We ran r2SCAN shifted to the HSE06 gap on Li₈HfO₆ [R3̄, rhombohedral] and found that its refractive index in the long-wavelength limit is 1.74, its electronic dielectric constant is 3.03, its 589 nm refractive index is 1.76, its optical birefringence (λ → ∞) is 0.026, its optical anisotropy Δn (589 nm) is 0.028 and its reciprocal dispersive power is 52.
When Na₃Cd₂AuO₆ [C2/m, monoclinic] is calculated with r2SCAN shifted to the HSE06 gap, the refractive index in the long-wavelength limit is 2.17, the electronic dielectric constant is 4.70, the 589 nm refractive index is 2.29, the optical birefringence (λ → ∞) is 0.139, the optical anisotropy Δn (589 nm) is 0.174 and the reciprocal dispersive power is 12.
We ran r2SCAN shifted to the HSE06 gap on LaAuS₂ [Pbcm, orthorhombic] and found that its refractive index in the long-wavelength limit is 2.85, its electronic dielectric constant is 8.14, its 589 nm refractive index is 3.20, its optical birefringence (λ → ∞) is 0.231, its optical anisotropy Δn (589 nm) is 0.394 and its direct optical absorption onset E_onset at 1 μm⁻¹ is 2.34 eV.
When Ag₄HfSe₄ [I4̄2m, tetragonal] is calculated with r2SCAN+rVV10 shifted to the HSE06 gap, the refractive index in the long-wavelength limit is 2.57, the electronic dielectric constant is 6.62, the 589 nm refractive index is 2.82, the optical birefringence (λ → ∞) is 0.033, the optical anisotropy Δn (589 nm) is 0.027 and the direct optical absorption onset E_onset at 1 μm⁻¹ is 2.34 eV.
When LaAlF6 [R-3m] is calculated with r2SCAN shifted to the HSE06 gap, the refractive index in the long-wavelength limit is 1.51, the electronic dielectric constant is 2.27, the 589 nm refractive index is 1.51, the optical birefringence (λ → ∞) is 0.017, the optical anisotropy Δn (589 nm) is 0.017 and the reciprocal dispersive power is 120.
When Na₂Sc₂USe₆ [C2/m, monoclinic] is calculated with r2SCAN+rVV10 shifted to the HSE06 gap, the refractive index in the long-wavelength limit is 2.39, the electronic dielectric constant is 5.69, the 589 nm refractive index is 2.55, the optical birefringence (λ → ∞) is 0.242, the optical anisotropy Δn (589 nm) is 0.343 and the direct optical absorption onset E_onset at 1 μm⁻¹ is 2.38 eV.
We ran r2SCAN+rVV10 shifted to the HSE06 gap on Ba2(CN2)BrCl [Cm] and found that its refractive index in the long-wavelength limit is 1.79, its electronic dielectric constant is 3.21, its 589 nm refractive index is 1.82, its optical birefringence (λ → ∞) is 0.220, its optical anisotropy Δn (589 nm) is 0.242 and its reciprocal dispersive power is 35.
We ran r2SCAN shifted to the HSE06 gap on Ba₂Ag₅CmS₆ [C2/m, monoclinic] and found that its refractive index in the long-wavelength limit is 2.52, its electronic dielectric constant is 6.36, its 589 nm refractive index is 2.72, its optical birefringence (λ → ∞) is 0.088, its optical anisotropy Δn (589 nm) is 0.098 and its direct optical absorption onset E_onset at 1 μm⁻¹ is 2.52 eV.
We ran r2SCAN+rVV10 shifted to the HSE06 gap on CsLiSnBr₆ [P312, trigonal] and found that its refractive index in the long-wavelength limit is 1.79, its electronic dielectric constant is 3.22, its 589 nm refractive index is 1.85, its optical birefringence (λ → ∞) is 0.019, its optical anisotropy Δn (589 nm) is 0.035 and its reciprocal dispersive power is 16.
When PtCrPaO₆ [P3̄1c, trigonal] is calculated with r2SCAN shifted to the HSE06 gap, the refractive index in the long-wavelength limit is 2.44, the electronic dielectric constant is 5.95, the 589 nm refractive index is 2.55, the optical birefringence (λ → ∞) is 0.144, the optical anisotropy Δn (589 nm) is 0.154 and the reciprocal dispersive power is 17.
When KNa2LiH4 [Cmcm] is calculated with r2SCAN shifted to the HSE06 gap, the refractive index in the long-wavelength limit is 1.64, the electronic dielectric constant is 2.69, the 589 nm refractive index is 1.69, the optical birefringence (λ → ∞) is 0.003, the optical anisotropy Δn (589 nm) is 0.004 and the reciprocal dispersive power is 20.
We ran r2SCAN shifted to the HSE06 gap on Sr₂MnMoN₄ [Pmmn, orthorhombic] and found that its refractive index in the long-wavelength limit is 2.58, its electronic dielectric constant is 6.67, its 589 nm refractive index is 2.86, its optical birefringence (λ → ∞) is 0.187, its optical anisotropy Δn (589 nm) is 0.357 and its direct optical absorption onset E_onset at 1 μm⁻¹ is 2.22 eV.
When CsSiHTeSe [Cm] is calculated with r2SCAN+rVV10 shifted to the HSE06 gap, the refractive index in the long-wavelength limit is 2.20, the electronic dielectric constant is 4.84, the 589 nm refractive index is 2.48, the optical birefringence (λ → ∞) is 0.355, the optical anisotropy Δn (589 nm) is 0.831 and the direct optical absorption onset E_onset at 1 μm⁻¹ is 2.08 eV.
We ran r2SCAN+rVV10 shifted to the HSE06 gap on Cd₂SbBr [I4̄2d, tetragonal] and found that its refractive index in the long-wavelength limit is 2.68, its electronic dielectric constant is 7.19, its 589 nm refractive index is 3.04, its optical birefringence (λ → ∞) is 0.212, its optical anisotropy Δn (589 nm) is 0.362 and its direct optical absorption onset E_onset at 1 μm⁻¹ is 1.35 eV.
When Tl₃Nd₂ErSe₆ [C2/m, monoclinic] is calculated with r2SCAN+rVV10 shifted to the HSE06 gap, the refractive index in the long-wavelength limit is 2.74, the electronic dielectric constant is 7.53, the 589 nm refractive index is 3.02, the optical birefringence (λ → ∞) is 0.058, the optical anisotropy Δn (589 nm) is 0.076 and the direct optical absorption onset E_onset at 1 μm⁻¹ is 2.67 eV.
When Ce₆MnSi₂S₁₄ [P3, trigonal] is calculated with r2SCAN shifted to the HSE06 gap, the refractive index in the long-wavelength limit is 2.42, the electronic dielectric constant is 5.83, the 589 nm refractive index is 2.55, the optical birefringence (λ → ∞) is 0.000, the optical anisotropy Δn (589 nm) is 0.020 and the direct optical absorption onset E_onset at 1 μm⁻¹ is 2.40 eV.
When CrPaO₅ [C2, monoclinic] is calculated with r2SCAN shifted to the HSE06 gap, the refractive index in the long-wavelength limit is 2.61, the electronic dielectric constant is 6.82, the 589 nm refractive index is 2.96, the optical birefringence (λ → ∞) is 0.501, the optical anisotropy Δn (589 nm) is 0.762 and the direct optical absorption onset E_onset at 1 μm⁻¹ is 2.25 eV.
When Rb₂MgCdF₆ [Fm3̄m, cubic] is calculated with r2SCAN shifted to the HSE06 gap, the refractive index in the long-wavelength limit is 1.48, the electronic dielectric constant is 2.18, the 589 nm refractive index is 1.49, the reciprocal dispersive power is 97, the direct optical absorption onset E_onset at 1 μm⁻¹ is 7.81 eV and the theoretical onset energy in excess of the band gap Eg is 0.43 eV.
When Ag₂BiAlS₄ [Pmn2₁, orthorhombic] is calculated with r2SCAN shifted to the HSE06 gap, the refractive index in the long-wavelength limit is 2.59, the electronic dielectric constant is 6.69, the 589 nm refractive index is 2.86, the optical birefringence (λ → ∞) is 0.293, the optical anisotropy Δn (589 nm) is 0.460 and the direct optical absorption onset E_onset at 1 μm⁻¹ is 2.44 eV.
We ran r2SCAN+rVV10 shifted to the HSE06 gap on KAuI₄ [P2₁/c, monoclinic] and found that its refractive index in the long-wavelength limit is 2.75, its electronic dielectric constant is 7.54, its 589 nm refractive index is 3.02, its optical birefringence (λ → ∞) is 0.504, its optical anisotropy Δn (589 nm) is 2.004 and its direct optical absorption onset E_onset at 1 μm⁻¹ is 1.18 eV.
We ran r2SCAN+U shifted to the HSE06 gap on Na3UF7 [Cm] and found that its refractive index in the long-wavelength limit is 1.43, its electronic dielectric constant is 2.04, its 589 nm refractive index is 1.44, its optical birefringence (λ → ∞) is 0.017, its optical anisotropy Δn (589 nm) is 0.018 and its reciprocal dispersive power is 69.
We ran r2SCAN+U shifted to the HSE06 gap on SrNiO₃ [P6₃mc, hexagonal] and found that its refractive index in the long-wavelength limit is 2.37, its electronic dielectric constant is 5.61, its 589 nm refractive index is 2.55, its optical birefringence (λ → ∞) is 0.265, its optical anisotropy Δn (589 nm) is 0.316 and its reciprocal dispersive power is 9.6.
We ran r2SCAN+rVV10 shifted to the HSE06 gap on C14H10N6 [P-1] and found that its refractive index in the long-wavelength limit is 1.84, its electronic dielectric constant is 3.37, its 589 nm refractive index is 1.89, its optical birefringence (λ → ∞) is 0.226, its optical anisotropy Δn (589 nm) is 0.259 and its reciprocal dispersive power is 19.
When KSb₄F₁₃ [I4/m, tetragonal] is calculated with r2SCAN+rVV10 shifted to the HSE06 gap, the refractive index in the long-wavelength limit is 1.68, the electronic dielectric constant is 2.81, the 589 nm refractive index is 1.70, the optical birefringence (λ → ∞) is 0.016, the optical anisotropy Δn (589 nm) is 0.018 and the reciprocal dispersive power is 39.